- H-LaBO3 (P21/m), F on O's site, site 4f at 0.34 0.02 0.67: r2SCAN with HSE06 band edges (+/-) transition level above the valence band 4.63 eV, (+/-) transition level below the conduction band 1.63 eV